- BaLaFeTiO6 (space group I-4): r²SCAN (remark: not the ground state) strong optical absorption onset E_onset at 10 μm⁻¹ 2.562 eV, reflectance (589 nm) 22.38 %, refractive index n (λ = 589 nm) 2.793, extinction coefficient at 589 nm 0.073, refractive index n (λ = 193 nm) 1.890, extinction coefficient at 193 nm 1.081
- SrP₃ (space group C2/m): r²SCAN with spin–orbit coupling (remark: The undoped crystal's own electrons and holes change the coefficient by 10 μV/K or more up to 10¹⁸ per cm³ at 600 K and up to 10¹⁹ at 900 K, and the second set's often at heavier doping and lower temperature too. Those values, of which some even have their sign reversed, hang on the gap, and on giving electrons and holes the same relaxation time. r2SCAN usually makes a gap too narrow. HSE06 gives these bands a gap of 0.96 eV) electrical conductivity per relaxation time σ/τ of the undoped material in its most conductive direction at room temperature 8.8e-05 ×10¹⁸ per Ω m s, electrical conductivity per relaxation time σ/τ of the undoped material in its most conductive direction at 600 K 0.067 ×10¹⁸ per Ω m s, electrical conductivity per relaxation time σ/τ of the undoped material in its most conductive direction at 900 K 0.76 ×10¹⁸ per Ω m s, undoped σ/τ along the second-best conducting axis at room temperature 2.4e-05 ×10¹⁸ per Ω m s, undoped σ/τ along the second-best conducting axis at 600 K 0.016 ×10¹⁸ per Ω m s, undoped σ/τ along the second-best conducting axis at 900 K 0.18 ×10¹⁸ per Ω m s
- Co₃Pt (space group Pmm2): r²SCAN Co-projected spin moment magnitude from a calculation with spin-orbit coupling 2.03 Bohr magnetons, Pt-projected spin moment magnitude from a calculation with spin-orbit coupling 0.40 Bohr magnetons, total spin magnetization with SOC 6.04 μB per formula unit
- CeCu₂Zn₃ (space group P6/mmm): r²SCAN theoretical bandgap energy 0.00 eV